DFT results

AmGdRa2O6 (Fm-3m, no. 225) was studied in r2SCAN meta-GGA, where its E_form equals -3.10 eV atom⁻¹.
BiPd8P3 (Cm, no. 8) was studied in HSE06 hybrid DFT, where its E_form equals -0.56 eV atom⁻¹.
Within r2SCAN meta-GGA, Ag2Ga5Al5 (C2/m) is found to have an E_form of 0.12 eV atom⁻¹.
Within r2SCAN+rVV10, ordered Cs0.5K1.5AgAs (Pm, no. 6) is found to have an E_form of -0.47 eV atom⁻¹.
Within r2SCAN meta-GGA, Ti2Ca3O7 (I4/mmm, no. 139) is found to have an E_form of -3.37 eV atom⁻¹. Experimentally, Ti2Ca3O7 (Cmc21) has a formation enthalpy of -3950.5 kJ/mol (298 K).
Rh4NiAl5 (P4/mmm) was studied in r2SCAN meta-GGA, where its E_form equals -1.06 eV atom⁻¹.
Within DFT (PBEsol), Sn2PbBeTe4 (P2/m, no. 10) is found to have an E_form of -0.12 eV atom⁻¹.
Within r2SCAN meta-GGA, Sn2CoZr3 (Pnma, no. 62) is found to have an E_form of -0.46 eV atom⁻¹.
Within r2SCAN meta-GGA, Mn2La2Si2N (C2/m, no. 12) is found to have an E_form of -0.85 eV atom⁻¹.
Within SOGGA, VSnAsO6 (P312, no. 149) (remark: not the ground state) is found to have an E_form of -1.70 eV atom⁻¹.
Within MS-PBEl, Ti4GaSiC2 (P-6m2) (remark: doubtful: it includes the strain energy of another functional's geometry) is found to have an E_form of -0.81 eV atom⁻¹.
PuRhPbO6 (P-31c, no. 163) was studied in r2SCAN+U, where its E_form equals -1.73 eV atom⁻¹.
Within r2SCAN meta-GGA, Ca2NaC6S2 (P3m1, no. 156) is found to have an E_form of -0.86 eV atom⁻¹.
AuSO4 (C2/c, no. 15) was studied in r2SCAN meta-GGA, where its E_form equals -0.86 eV atom⁻¹.
Be13Yb (Fm-3c, no. 226) was studied in r2SCAN meta-GGA, where its E_form equals -0.16 eV atom⁻¹.
NaCl-type TmTe (4f states included as valence states) was studied in DFT (PBEsol), where its E_form equals -1.56 eV atom⁻¹.
Within r2SCAN meta-GGA, PuLaBaO6 (P-31c, no. 163) is found to have an E_form of -2.99 eV atom⁻¹.
PaPrO4 (R-3m, no. 166) was studied in r2SCAN meta-GGA, where its E_form equals -3.96 eV atom⁻¹.
Mg4AgAu (C2/m) was studied in r2SCAN meta-GGA, where its E_form equals -0.30 eV atom⁻¹.
Within r2SCAN+U, MnMgBaF7 (P21/c, no. 14) is found to have an E_form of -3.56 eV atom⁻¹.
TlOsH2Br8 (C2/m) was studied in r2SCAN+rVV10, where its E_form equals -0.36 eV atom⁻¹.
SnTiMg4O8 (P-1, no. 2) was studied in MACE-MPA-0 (machine-learned potential), where its E_form equals -2.65 eV atom⁻¹.
ZrZnAg2Te4 (I-4, no. 82) was studied in SevenNet-l3i5 (machine-learned potential), where its E_form equals -0.37 eV atom⁻¹.
Within BEEF-vdW, SrN2O6 (Pa-3, no. 205) is found to have an E_form of -1.09 eV atom⁻¹. In experiments on it, the formation enthalpy is -975.9 kJ/mol (298 K).